- SrZnPt2Sn (space group I-4m2): r²SCAN volume of the conventional unit cell 214.7 Å³, number of atoms in the cell 10
- TlTaS3 (space group Pnma): r²SCAN+rVV10 cell volume (Z = 4) 513.8 Å³, volume per atom 25.69 Å³
- SrCr3O4 (space group Pm-3n): r²SCAN unit cell volume 190.6 Å³, number of formula units Z 2
- MgZn7S4O4 (space group Cm): r²SCAN cell volume 492.9 Å³, number of formula units Z 2
- Sr8Ga2P (space group C2/m): r²SCAN unit cell volume (Z = 2) 954.1 Å³
- Cu2CdSiS2Te2 (space group Fmm2): r²SCAN cell volume 746.0 Å³, number of atoms in the cell 32
- TiVZn4 (space group P4/mmm): r²SCAN volume of the unit cell 84.31 Å³, number of atoms in the cell 6, volume per atom 14.05 Å³
- CrFe2Al (space group P4/mmm): r²SCAN volume of the conventional unit cell 43.97 Å³, number of formula units Z 1
- Pt2Mo-type VNi2 (space group Immm): GGA-PBEsol unit cell volume (Z = 2) 65.93 Å³
- C14 NbFe2: PET-OMat (a learned potential that was trained on PBE), at its own relaxed structure and not DFT's unit cell volume (12 atoms) 156.8 Å³
- SrZn2 (space group P4/nmm): SevenNet-0 (machine-learned potential) cell volume V (Z = 2) 155.2 Å³, volume per atom 25.87 Å³
- Ti3VC2N2 (space group Cmmm): GFN1-xTB (tight binding) conventional cell volume (Z = 2) 142.3 Å³, volume per atom 8.894 Å³
- Sr3NiBi2O9 (space group P-3m1): MACE-MPA-0 (machine-learned potential) volume of the conventional unit cell (15 atoms) 217.2 Å³
- Sr5Ti2N6 (space group P-1): HSE cell volume 453.4 Å³, number of formula units Z 2
- Ga3SeS (space group P2/m): vdW-DF3-opt2 cell volume V 204.8 Å³, number of atoms in the cell 10
- NbMoSe3Te (space group P3m1): r²SCAN+D3(BJ) unit cell volume 134.4 Å³, number of formula units Z 1
- SrSnO3 (space group Imma): PET-MAD-S 1.6 (machine-learned potential) unit cell volume 265.4 Å³, number of formula units Z 4, volume per atom 13.27 Å³
- KMnGaAs2 (space group I-4m2): r²SCAN conventional cell volume (Z = 2) 238.1 Å³
- BaLaSn2N3 (space group Cmcm): r²SCAN cell volume V 558.6 Å³, number of atoms in the cell 28
- Hg2SnF6 (space group C2/m): r²SCAN unit cell volume (Z = 2) 312.3 Å³
- Sc3AlN4 (space group C2/m): GGA-PBEsol volume of the conventional unit cell 167.8 Å³, number of formula units Z 2, volume per atom 10.48 Å³
- EuGeN2 (space group P3m1): PET-OMat-S (machine-learned potential) cell volume V 65.14 Å³, number of formula units Z 1
- magnesium antimonide (space group P-3m1): GGA-PBEsol volume of the conventional unit cell (5 atoms) 128.1 Å³
- Fe2Cu4SeS3 (space group Cm): GGA-PBEsol volume of the conventional unit cell 263.9 Å³, number of formula units Z 2
- Sr3In(BO3)3 (space group R-3): HSE unit-cell volume (hexagonal axes, 96 atoms) 1191 Å³
- CaS (space group F-43m): r²SCAN unit cell volume 248.3 Å³, number of atoms in the cell 8
- Hf2TiTe6 (space group C2/m): rev-vdW-DF2 volume of the unit cell (18 atoms) 517.7 Å³
- Ca2BeN2 (space group I4/mmm): GGA-PBEsol cell volume V 142.2 Å³, number of formula units Z 2
- InAlN2 (space group R-3m): GGA-PBEsol unit cell volume (hexagonal axes) 124.8 Å³, number of formula units Z 3, volume per atom 10.40 Å³
- Ag2CaH2Cl2 (space group P4/mmm): PBE+D4 unit cell volume (7 atoms) 144.8 Å³
- Tl2TeI4Cl2 (space group C2/m): r²SCAN+rVV10 volume of the unit cell 642.4 Å³, number of atoms in the cell 18
- Mg2Y6C (space group C2/m): GGA-PBEsol conventional cell volume (18 atoms) 478.0 Å³